DFT results

triclinic Cs4 Ge2 O7 Pd1 (P-1, #2); r2SCAN meta-GGA; m_e*: 3.60 m0
Li6V5O12 (P1); r2SCAN+U; m_e*: 2.30 m0
triclinic Cd3 Hg3 S2 Se4 (P1, #1); r2SCAN meta-GGA (remark: doubtful: the gap is so narrow that the bands may be inverted); m_e*: 0.03 m0
orthorhombic barium lead fluoride Ba2PbF6 (Immm, #71); N12; m_e*: 1.04 m0